According to HSE06, Hf-site Ca complexed with Hf-site Mg in baddeleyite-type hafnium(IV) oxide (remark: the host may rearrange around Ca_Hf–Mg_Hf(-2)) has a metastable transition level ε(−/2−) measured from the VBM of 1.28 eV, a metastable transition level ε(−/2−) measured down from the CBM of 4.41 eV, a metastable transition level ε(2−/3−) measured from the VBM of 2.19 eV and a metastable transition level ε(2−/3−) measured down from the CBM of 3.50 eV.